First-principles data

According to SCAN, CuSi₂ [Fm3̄m] has a unit-cell volume (Z = 4) of 176.6 Å³ and a volume per atom of 14.72 Å³.